MnO (P42/mmc) by DFT-r2SCAN (remark: not the ground state) => net magnetic moment 3.84 μB per formula unit
TiScCN (P4/mmm, no. 123) by DFT-r2SCAN => total spin moment per formula unit 0.00 μB
Sr2Mg3Se5 (R-3m) by r²SCAN+rVV10 => total magnetic moment 0.00 μB/formula unit
MnFePt2 (I-4m2) by DFT-PBE (remark: another spin order may be lower) => net magnetic moment 0.54 μB per formula unit
RbAgMoS4 (I-4) by r²SCAN+rVV10 => magnetic moment 0.00 μB/formula unit
Cr4GaNiS8 (F-43m, no. 216) by DFT-r2SCAN => magnetic moment per formula unit 0.00 μB
BiTi2ScO6 (I4mm, no. 107) by DFT-HSE06 (remark: another spin order may be lower) => magnetic moment per formula unit 1.96 μB
Cr2RbBrCl4 (P4/mmm, no. 123) by DFT-PBE => total magnetic moment per formula unit 0.00 μB
La2ZnAl3 (R-3m) by r²SCAN+rVV10 => net moment 0.00 μB/formula unit
Pd5Fe (Cmmm, no. 65) by OFR2 => total magnetic moment 5.1 μB/formula unit
Ga2EuTe4 (I422, no. 97) by DFT-PBE => total spin moment per formula unit 0.00 μB
Sr2TeS (P4/mmm, no. 123) by r²SCAN+rVV10 => magnetic moment 0.00 μB per formula unit